DFT results

Calculations on Tl2VI2Br4 [Immm] with r2SCAN+U+rVV10 shifted to the HSE06 gap yield an a-axis refractive index at 589 nm of 2.77, a refractive index for 589 nm light polarised parallel to the b-axis of 3.25 and an index of refraction for c-polarized light (589 nm) of 2.24. Calculations on Cd2HgZnS4 [R3m] (+3% uniaxial strain along [1-100], other dimensions held) with vdW-DF-C09 yield an elastic strain energy of 5.618 meV per atom and a σ (uniaxial, tension positive) of 2.489 GPa. With r2SCAN shifted to the HSE06 gap, we obtain for Ba2O(OH)2 [C2/m] a long-wavelength index of refraction of 1.79, a high-frequency dielectric constant ε_∞ of 3.21, a 589 nm refractive index of 1.82, a static electronic birefringence of 0.052, a birefringence at 589 nm of 0.057 and an Abbe value of 39. Calculations on Ga6Se5S [P3m1, No. 156] with rVV10 yield a minimum optical phonon frequency ω_min at the Γ point (imaginary modes negative) of 16.40 cm-1.